First-principles data

| Formula | Space group | Theory | Result |
|---|---|---|---|
| monoclinic ordered W0.6Mo0.4 | C2/m | PBEsol | volume of the conventional unit cell (10 atoms) 155.7 Å³; volume per atom 15.57 Å³ |
| orthorhombic MgTlBi | Pnma | r2SCAN+rVV10 | conventional cell volume 358.3 Å³; number of formula units Z 4; volume per atom 29.86 Å³ |
| orthorhombic TlMnTiO4 | Pnma | PBE+U | cell volume 399.3 Å³; number of formula units Z 4 |
| hexagonal silica | P6222 | Vashishta (force field) | cell volume V 120.0 Å³; number of formula units Z 3 |